K2CrCl5·H2O [Pnma]
functional: r2SCAN+U
bulk modulus: 17 GPa

Mg3CdSe4 [P-43m, #215]
functional: r2SCAN and r2SCAN+rVV10
electronic permittivity: 4.69
ionic permittivity: 2.59
refractive index: 2.17
birefringence: 0.000
reflectance below the gap: 0.136
electronic polarisability: 28.0 Å³ per formula unit

RuSe2(100) [Pa-3]/CdSiAs2(101) [I-42d] heterojunction
functional: r2SCAN+rVV10 with HSE06 band edges
valence offset (film less substrate): -0.56 eV
conduction offset (film less substrate): -0.79 eV

RbPb2Br5 [I4/mcm, #140]
functional: PBE0
energy of formation: -1.26 eV per atom

PtTa2Te6 [C2/m, #12], at 1 GPa
functional: OFR2
density of states within about 0.2 eV of the Fermi level: 0.439 states/eV per atom

Cd3MgS2Te2 [R3m]
functional: PET-OMAD-S (machine-learned potential)
elastic constant C44: 10.81 GPa
Poisson's ratio (Hill average): 0.364
longitudinal speed of sound in a polycrystal: 3.638 km/s
transverse speed of sound in a polycrystal: 1.681 km/s
elastic Debye temperature: 183.9 K

YPdSi3 [P2/m, #10]
functional: DFT-r2SCAN
mean interband ε2 from 800 to 2500 nm: 28

Pu2CuSi2 [C2/m, #12]
functional: DFT-r2SCAN
net spin moment (with spin-orbit coupling): 10.70 μB per formula unit

VZn2 [I4/mmm]
functional: DFT-r2SCAN
interband ε2 (3 eV): 22
interband ε2 (5 eV): 7.5

TiCu4Sn [F-43m]
functional: DFT-r2SCAN
calculated band gap with spin-orbit coupling: 0.00 eV

Ba16MnHf7O32 [P4/mmm, #123]
functional: DFT-r2SCAN
volume: 16.4 Å³ per atom

BiScSe3 [P21/m, #11], at 600 K
functional: r2SCAN+rVV10
median speed (heat carriers along the best direction): 1.3 km/s
median lifetime (heat carriers along the best direction): 4.5 ps

Li4PbGeO6 [C2, #5]
functional: DFT-r2SCAN
electrons per atom (filled shells, Ge 4p): 0.9
band centre from the valence band top (filled shells, Ge 4p): -3.86 eV
electrons per atom (filled shells, O 2p): 5.1
band centre from the valence band top (filled shells, O 2p): -1.88 eV

Ba2PtSi [Amm2, #38]
functional: DFT-r2SCAN
energy of formation: -0.76 eV per atom

Pd5AuZn6 [Cmmm, #65]
functional: DFT-r2SCAN
interband ε2 (3 eV): 8.2
interband ε2 (5 eV): 6.7

Mg8Pd2In [C2/m]
functional: DFT-r2SCAN
permittivity at 633 nm (ε1): -26
permittivity at 633 nm (ε2): 15

C [Fd-3m], N on C's site next to S on C's site
functional: DFT-HSE06
remark: N_C–S_C(-1) has rearranged away from the named sites; N_C–S_C(-2) has rearranged away from the named sites; at or just beyond a band edge in HSE06
transition level above valence band (-1/-2): 5.32 eV
transition level below conduction band (-1/-2): -0.01 eV

CsCrCl3 [C2/c]
functional: r2SCAN + spin-orbit coupling
magnetic anisotropy constant: 0.18 MJ/m³
magnetic anisotropy energy: 0.15 meV per magnetic atom

Ca2MgO3 [P-3m1, #164], Eu_Ca center
functional: DFT-HSE06
transition level above valence band (+1/0): 3.55 eV
transition level below conduction band (+1/0): 2.18 eV

ordered MgTe0.5Se0.5 [I-42d, #122], Br_Se center
functional: r2SCAN+rVV10 with HSE06 band edges
transition level above valence band (+1/0): 3.14 eV
transition level below conduction band (+1/0): 0.13 eV

NiRhPt14 [Amm2, #38]
functional: DFT-r2SCAN
nearest neighbours (Ni–Pt): 2.72 Å
nearest neighbours (Pt–Pt): 2.73 Å
nearest neighbours (Rh–Pt): 2.74 Å

CsNiPdF5 [Imma]
functional: r2SCAN+U
gap slope with pressure: -83.8 meV/GPa
calculated gap slope with log volume: 3.50 eV
calculated least direct gap slope with log volume: 3.05 eV
log moment slope with log volume: 0.02
hydrostatic bulk modulus: 41.8 GPa

ZnIn2Te4 [P-42m]
functional: r2SCAN and r2SCAN+rVV10
remark: signs depend on the cell's orientation
ions' part of the Pockels coefficient (r41): -0.95 pm/V
ions' part of the Pockels coefficient (r63): 0.29 pm/V

Ca2MgPt3Zn4 [P-4m2]
functional: DFT-r2SCAN
bulk modulus: 88 GPa